{"compound": "AgCu2PdCl8", "space_group": "P2/m", "method": "r2SCAN+rVV10", "formation enthalpy [eV per atom]": -0.70}
{"compound": "AlCdSbTe", "space_group": "R3m", "system": "Sb vacancy", "method": "r2SCAN+rVV10 with HSE06 band edges", "remark": "further charges may be stable", "(−/2−) double acceptor level above the valence band [eV]": 1.06, "(−/2−) double acceptor level below the conduction band [eV]": 0.72, "(2−/3−) triple acceptor level above the valence band [eV]": 1.59, "(2−/3−) triple acceptor level below the conduction band [eV]": 0.18}
{"compound": "SnCuLaSe3", "space_group": "P21/m", "method": "r2SCAN+rVV10 shifted to the HSE06 gap", "refractive index nearly perpendicular to (100) at a wavelength of 589 nm": 3.61, "refractive index n along [010] at λ = 589 nm": 3.65, "index of refraction at 589 nm for light polarized 9° from the c-axis": 3.75}
{"compound": "Zn4CdSeTe4", "space_group": "R3m", "method": "r²SCAN", "calculated minimum direct band gap [eV]": 0.824}
{"compound": "Mg2KCsH2F4", "space_group": "I4/mmm", "method": "r2SCAN+rVV10", "calculated smallest direct band-gap energy E_g,dir [eV]": 5.95}
{"compound": "VLa2BaN4", "space_group": "Cmcm", "method": "r²SCAN", "modulus of the lanthanum nuclear quadrupole coupling e²Qq/h [MHz]": 17.5, "highest ν_NQR(La) [MHz]": 3.47, "principal component of the electric field gradient at the vanadium site [×10²¹ V/m²]": -5.23, "EFG asymmetry parameter η at the V site": 0.68, "modulus of the vanadium nuclear quadrupole coupling e²Qq/h [MHz]": 6.57, "highest ν_NQR(V) [MHz]": 1.34}
{"compound": "Rb4La3UTe8", "space_group": "R-3m", "method": "r2SCAN+rVV10 shifted to the HSE06 gap", "ordinary index n_o at 589 nm (E ⊥ c)": 2.42, "n (E ∥ c, λ = 589 nm)": 2.33}
{"compound": "AlPdF6", "space_group": "P-1", "method": "r²SCAN", "energy above hull (E_hull) [meV atom⁻¹]": 74, "cohesive energy E_c [eV per atom]": 4.22, "crystallographic density D_x [g/cm3]": 4.47}
{"compound": "Pd2ZrSc", "space_group": "P4/mmm", "method": "r²SCAN", "ω_p [eV]": 5.98, "root-mean-square Fermi velocity [×10⁵ m/s]": 5.35, "figure of merit ρ_0λ [×10⁻¹⁶ Ω m²]": 7.69, "minimum unscreened plasma frequency [eV]": 5.78, "ħω_p (max) [eV]": 6.37, "figure of merit ρλ along the optimal transport axis [×10⁻¹⁶ Ω m²]": 6.96}
{"compound": "PtGeO4", "space_group": "Cmmm", "method": "r²SCAN", "calculated band gap E_g [eV]": 0.00}
{"compound": "InSb3Se6", "space_group": "P21/m", "method": "r2SCAN+rVV10", "remark": "without LO-TO splitting", "highest-frequency Γ mode without LO–TO splitting [cm-1]": 227}
{"compound": "Co6Ti2C", "space_group": "Fm-3m", "method": "r²SCAN", "ω_p [eV]": 2.19, "root-mean-square Fermi velocity [×10⁵ m/s]": 2.74, "figure of merit ρ_0λ [×10⁻¹⁶ Ω m²]": 28.4, "spin polarisation of the current [%]": -81}
{"compound": "CuPd4Ni", "space_group": "P4/mmm", "method": "r²SCAN", "CIE 1976 lightness": 86, "CIELAB a*": 0.00, "yellowness (b*)": 6, "C* (CIELAB color)": 6}
{"compound": "Nb3Te/silicon (111) stack", "method": "r²SCAN", "interfacial energy [J/m²]": 0.32}
{"compound": "In0.5Al0.5N", "space_group": "P63mc", "system": "random alloy", "method": "r²SCAN", "heat of mixing [meV atom⁻¹]": 66.4, "mixing enthalpy interaction parameter [eV per shared site]": 0.531, "crystallographic density D_x [g/cm3]": 5.52, "excess volume relative to Vegard's law [%]": -0.3}
{"compound": "Al4NiHo", "space_group": "Cmcm", "method": "r²SCAN", "mean Bader charge on holmium atoms [e]": 1.39, "mean Bader charge on nickel atoms [e]": -3.73, "mean Bader charge on aluminum atoms [e]": 0.58}